Calculated properties

compound & symmetry & functional & remark & result \\
\hline
In2Pd4YSr & #187 & r²SCAN & - & unit-cell volume 173.8 Å³; number of atoms in the cell 8; volume per atom 21.72 Å³ \\
SnAu & #11 & rMS-RPBEl & - & volume of the unit cell (4 atoms) 86.95 Å³ \\
orthorhombic Sb2Se3 & Pnma & HSE06+D3 & - & unit-cell volume 551.9 Å³; number of formula units Z 4 \\
GaCuZr6 & #200 & PBEsol & - & unit cell volume (8 atoms) 157.0 Å³ \\
Al2Ti6O & #164 & LDA & - & volume of the unit cell (Z = 1) 128.4 Å³ \\
Al3Ga2PAs4 & #44 & MACE-MPA-0 (machine-learned potential) & - & volume of the unit cell 459.0 Å³; number of formula units Z 2 \\
GdCs9Te8 & #82 & PBE & - & cell volume (36 atoms) 2106 Å³ \\
PbFeCo2 & #225 & AM05 & - & unit-cell volume 216.1 Å³; number of atoms in the cell 16; volume per atom 13.51 Å³ \\
LaYBi & I4/mmm & r²SCAN & - & volume of the unit cell 396.0 Å³; number of atoms in the cell 12 \\
PdSe2Br6 & #2 & r2SCAN+rVV10 & - & cell volume V 271.3 Å³; number of atoms in the cell 9 \\
CuCo2 & #140 & PBEsol & - & volume of the unit cell (Z = 4) 135.8 Å³ \\
Pd18W2MgLi3 & #107 & PBEsol & - & volume of the unit cell 690.6 Å³; number of formula units Z 2 \\
ordered Cs0.25Rb0.75CO & #38 & HSE06 & - & cell volume V (24 atoms) 476.0 Å³ \\
GaAs & Cmcm & GFN1-xTB (tight binding) & doubtful & unit cell volume 491.4 Å³; number of atoms in the cell 24 \\
HgMo2Ta7 & #129 & r2SCAN+rVV10 & - & unit cell volume 352.0 Å³; number of atoms in the cell 20 \\
Hg4TeSO8 & #3 & rev-vdW-DF2 & - & cell volume V 256.4 Å³; number of atoms in the cell 14 \\